Simulation summary

compound; space group; case; functional; energy relative to the Cm order with 75% unlike pairs [meV/atom]
Sn5Ge3; Cm; Cm order with 38% unlike pairs; MACE-MPA-0 (machine-learned potential); 27.24